{"compound": "Ca2RhGa2", "space_group": "C2/m", "method": "r²SCAN", "distance to the convex hull [meV/atom]": 28, "E_coh per atom [eV per atom]": 3.70, "total density of states (TDOS) at E_F [per eV per atom]": 0.44, "γ_band [mJ/(mol K²)]": 5.20, "crystal density [g/cm^3]": 4.83}
{"compound": "NiPd4Au3", "space_group": "I4/mmm", "method": "r²SCAN", "distance to the convex hull [meV/atom]": 38, "E_coh per atom [eV per atom]": 3.96, "total density of states (TDOS) at E_F [per eV per atom]": 0.60, "γ_band [mJ/(mol K²)]": 11.20, "crystal density [g/cm^3]": 14.41, "formation energy with SOC [eV per atom]": -0.058}
{"compound": "Fe6Al2SnPb3", "space_group": "Imm2", "system": "at 9 GPa", "method": "PBEsol+DMFT", "electronic heat capacity coefficient [mJ/(mol K²)]": 345.1}
{"compound": "YPt2GaAl", "space_group": "I-4m2", "method": "r²SCAN", "distance to the convex hull [meV/atom]": 60, "E_coh per atom [eV per atom]": 5.49, "total density of states (TDOS) at E_F [per eV per atom]": 0.51, "γ_band [mJ/(mol K²)]": 6.00, "crystal density [g/cm^3]": 10.34, "formation energy with SOC [eV per atom]": -1.091}
{"compound": "melt-quenched amorphous SiBAlOxNy (Si:B:Al = 60:22:18, O:N = 59:41)", "method": "r2SCAN+rVV10", "remark": "a learned potential made the glass", "vibrational entropy S_vib at 300 K [k_B per atom]": 1.41, "vibrational zero-point energy [meV/atom]": 111}
{"compound": "Ba8MgAu2", "space_group": "C2/m", "method": "r²SCAN", "distance to the convex hull [meV/atom]": 66, "E_coh per atom [eV per atom]": 2.52, "total density of states (TDOS) at E_F [per eV per atom]": 1.02, "γ_band [mJ/(mol K²)]": 26.4, "crystal density [g/cm^3]": 4.89, "formation energy with SOC [eV per atom]": -0.267}
{"compound": "Sc5SiTe4", "space_group": "R-3m", "system": "element: Te", "method": "r2SCAN+rVV10, harmonic, at constant volume", "molar heat capacity at constant volume at 298 K (harmonic, r²SCAN) [J/(mol K)]": 235}
{"compound": "V12Fe5B2", "space_group": "Cmmm", "system": "double counting: fixed, bands: r2scan, kelvin: 600", "method": "r2SCAN+DMFT at 600 K with a fixed double counting", "magnetic-ion contribution to the states at the poorer edge of the DMFT gap (0 if there is no gap or a wide band sets it) [%]": 0.00, "electronic heat capacity coefficient by DMFT [mJ/(mol K²)]": 63}
{"compound": "La2NiPdN", "space_group": "P4/mmm", "method": "r²SCAN", "distance to the convex hull [meV/atom]": 98, "E_coh per atom [eV per atom]": 5.16, "total density of states (TDOS) at E_F [per eV per atom]": 0.63, "γ_band [mJ/(mol K²)]": 7.40, "crystal density [g/cm^3]": 7.67}
{"compound": "CaNi3Si2", "space_group": "P6/mmm", "system": "-1% biaxial strain in the (10-10) plane", "method": "PBEsol+DMFT", "electronic heat capacity coefficient [mJ/(mol K²)]": 8.556}
{"compound": "Ni3In", "method": "r²SCAN", "volume change vs. the unreacted elements [%]": -12.4, "formation enthalpy ΔH_f [kJ/mol]": -22.24, "E_hull (compound itself excluded from the hull) [kJ/mol]": 20.8, "tensile modulus [GPa]": 171, "B_0 [GPa]": 167, "shear modulus [GPa]": 64}
{"compound": "V3Fe2SiN", "space_group": "Fd-3m", "method": "r2SCAN, harmonic", "edge wavenumber ratio ν_high/ν_low for the first gap in the r2SCAN lattice vibration spectrum (1 in the absence of a gap)": 1.17, "zero-point energy E_ZP from r2SCAN phonons [meV/atom]": 56.0, "vibrational entropy S_vib at 298 K (r2SCAN) [J/(mol K)]": 142.8, "C_V per unit volume at 298 K (r²SCAN, harmonic) [MJ/(m³·K)]": 3.14}
{"compound": "Fe4Ni5Rh2", "space_group": "P-1", "method": "r²SCAN", "distance to the convex hull [meV/atom]": 94, "E_coh per atom [eV per atom]": 4.88, "total density of states (TDOS) at E_F [per eV per atom]": 0.71, "γ_band [mJ/(mol K²)]": 18.4, "crystal density [g/cm^3]": 9.24}
{"compound": "Sc4PN2", "space_group": "Cmcm", "method": "r²SCAN", "distance to the convex hull [meV/atom]": 78, "E_coh per atom [eV per atom]": 5.84, "total density of states (TDOS) at E_F [per eV per atom]": 0.40, "γ_band [mJ/(mol K²)]": 6.58, "crystal density [g/cm^3]": 3.90}
{"compound": "Ga7Sn", "space_group": "Fm-3m", "method": "r²SCAN", "distance to the convex hull [meV/atom]": 188, "E_coh per atom [eV per atom]": 2.70, "total density of states (TDOS) at E_F [per eV per atom]": 0.40, "γ_band [mJ/(mol K²)]": 7.60, "crystal density [g/cm^3]": 6.52, "formation energy with SOC [eV per atom]": 0.189}
{"compound": "δ′-NbN", "system": "at 10 GPa", "experiment": "NbN (phase not stated) at ambient pressure: standard entropy = 34.5 J/(mol K) (298 K)", "method": "GGA-PBEsol", "entropy at 298.15 K [J/(mol K)]": 29.12}
{"compound": "TiTe2", "space_group": "P63mc", "experiment": "TiTe2 (P-3m1): cohesive energy = 3.84 eV per atom (heats of formation), formation enthalpy = -50.9 kcal/mol; TiTe2 (hexagonal, P-3m1): density = 6.34 g/cm³", "method": "r2SCAN+rVV10", "distance to the convex hull [meV/atom]": 7, "E_coh per atom [eV per atom]": 4.13, "total density of states (TDOS) at E_F [per eV per atom]": 0.45, "γ_band [mJ/(mol K²)]": 3.18, "crystal density [g/cm^3]": 6.03, "formation energy with SOC [eV per atom]": -0.821}
{"compound": "Ta3Al5", "space_group": "Cmmm", "method": "r²SCAN", "distance to the convex hull [meV/atom]": 82, "E_coh per atom [eV per atom]": 5.49, "total density of states (TDOS) at E_F [per eV per atom]": 0.40, "γ_band [mJ/(mol K²)]": 7.60, "crystal density [g/cm^3]": 8.70, "formation energy with SOC [eV per atom]": -0.267}
{"compound": "Rb2YbCuCl6", "space_group": "Fm-3m", "method": "r2SCAN+rVV10", "distance to the convex hull [meV/atom]": 0.0, "E_coh per atom [eV per atom]": 3.67, "total density of states (TDOS) at E_F [per eV per atom]": 0.52, "γ_band [mJ/(mol K²)]": 12.3, "crystal density [g/cm^3]": 3.94, "formation energy with SOC [eV per atom]": -2.089}
{"compound": "MoNiPt2", "space_group": "Pmmm", "method": "r²SCAN", "distance to the convex hull [meV/atom]": 47, "E_coh per atom [eV per atom]": 5.65, "total density of states (TDOS) at E_F [per eV per atom]": 0.73, "γ_band [mJ/(mol K²)]": 6.84, "crystal density [g/cm^3]": 16.07, "formation energy with SOC [eV per atom]": -0.238}
{"compound": "YTiRu2", "space_group": "P4/mmm", "method": "r²SCAN", "distance to the convex hull [meV/atom]": 74, "E_coh per atom [eV per atom]": 5.86, "total density of states (TDOS) at E_F [per eV per atom]": 0.40, "γ_band [mJ/(mol K²)]": 3.80, "crystal density [g/cm^3]": 8.35}
{"compound": "(10-10)-oriented Y2RuIn3 surface", "space_group": "P63/mmc", "system": "thickness t = 5.0 Å", "method": "PBEsol+DMFT", "electronic heat capacity coefficient [mJ/(mol K²)]": 10.836}
{"compound": "1T-TiS2", "space_group": "P-3m1", "method": "r2SCAN+rVV10", "heat capacity at 50 K and constant volume [J/(mol K)]": 12.0}
{"compound": "ordered LaZr0.5Ti0.5Si0.5Ge0.5", "space_group": "P222", "system": "2/2 SL", "method": "PBEsol+DMFT", "electronic heat capacity coefficient [mJ/(mol K²)]": 11.781}
{"compound": "Gd3Co2Zn", "space_group": "P4/mmm", "system": "in the Lu3Co2Zn lattice", "method": "PBEsol+DMFT", "electronic heat capacity coefficient [mJ/(mol K²)]": 13.776}
{"compound": "Pd2Pt3Ge2", "space_group": "C2/m", "method": "r²SCAN", "distance to the convex hull [meV/atom]": 91, "E_coh per atom [eV per atom]": 5.05, "total density of states (TDOS) at E_F [per eV per atom]": 0.36, "γ_band [mJ/(mol K²)]": 5.88, "crystal density [g/cm^3]": 14.39, "formation energy with SOC [eV per atom]": -0.307}
{"compound": "V13Mo3", "space_group": "Amm2", "method": "r²SCAN", "distance to the convex hull [meV/atom]": 9, "E_coh per atom [eV per atom]": 4.91, "total density of states (TDOS) at E_F [per eV per atom]": 1.22, "γ_band [mJ/(mol K²)]": 46.1, "crystal density [g/cm^3]": 7.17}
{"compound": "NbSeS", "space_group": "P-3m1", "system": "P-3m1-type order, 12% pairs of dissimilar atoms", "method": "PBEsol+DMFT", "electronic heat capacity coefficient [mJ/(mol K²)]": 4.713}
{"compound": "NiCd", "space_group": "Fd-3m", "method": "r2SCAN, quasi-harmonic to first order, at constant pressure, with the electrons' part, if any", "r2SCAN-calculated heat capacity Cp at 300 K [J/(mol K)]": 50.0}
{"compound": "NiZn6", "space_group": "Cmcm", "method": "r²SCAN", "distance to the convex hull [meV/atom]": 48, "E_coh per atom [eV per atom]": 2.03, "total density of states (TDOS) at E_F [per eV per atom]": 0.26, "γ_band [mJ/(mol K²)]": 4.27, "crystal density [g/cm^3]": 7.72}
{"compound": "La2AgZn3Ga4", "space_group": "P-4m2", "method": "r²SCAN", "distance to the convex hull [meV/atom]": 28, "E_coh per atom [eV per atom]": 3.19, "total density of states (TDOS) at E_F [per eV per atom]": 0.34, "γ_band [mJ/(mol K²)]": 8.0, "crystal density [g/cm^3]": 7.18}
{"compound": "La2Cu4AgGe3", "space_group": "P-4m2", "method": "r²SCAN", "distance to the convex hull [meV/atom]": 40, "E_coh per atom [eV per atom]": 4.28, "total density of states (TDOS) at E_F [per eV per atom]": 0.32, "γ_band [mJ/(mol K²)]": 7.6, "crystal density [g/cm^3]": 7.75}